## BaZrN2 (R-3m, no. 166)
PBEsol results
remark: doubtful: two programs disagree under PBEsol
energy relative to the P4/nmm phase: 159.6 meV per atom